Computed values

| crystal | space group | functional | remark | result |
|---|---|---|---|---|
| Lu8FeGe3O20 | P1 | r²SCAN | - | net moment 0.00 μB per formula unit |
| La6IrO12 | R-3 | EV93 | other calculations of this phase find no net moment | total spin moment per formula unit 3.00 μB |
| Y3Mg2N4Cl | P3m1 | r²SCAN | - | magnetic moment per formula unit 0.00 μB |
| LiNiBr4 | I-4 | r²SCAN | not the ground state | net magnetic moment 3.0 μB per formula unit |
| Ti2IrCuSn2 | I-42d | r²SCAN | - | total spin moment 0.00 μB/formula unit |
| Bi2GeO5 | Cmc21 | GGA-PBE | - | net magnetic moment 0.00 μB/formula unit |
| Pd3BeZn2 | P4/mmm | GGA-PBEsol | - | total spin moment 0.00 μB per formula unit |
| Ti4V4CN7 | Amm2 | r²SCAN+rVV10 | doubtful; another spin order may be lower | magnetic moment per formula unit 3.35 μB |
| Ba9In3O2 | P-3m1 | r²SCAN | the magnetic order is undecided | net magnetic moment per formula unit 2.25 μB |
| Ru3Co4Cu | Cm | HSE | another spin order may be lower | total magnetic moment 9.52 μB per formula unit |
| RbZnP | P63/mmc | r²SCAN+rVV10 | - | magnetic moment 0.00 μB per formula unit |
| CrW17Se36 | P-6m2 | HSE06+D3 | the magnetic order is undecided | magnetic moment per formula unit 0.00 μB |